Ca2AuO3 (space group #12)
functional: DFT (PBEsol)
cell volume V (12 atoms): 163.0 Å³
volume per atom: 13.58 Å³

BaBe3O4 (space group #190)
functional: r2SCAN meta-GGA
cell volume V: 172.6 Å³
number of formula units Z: 2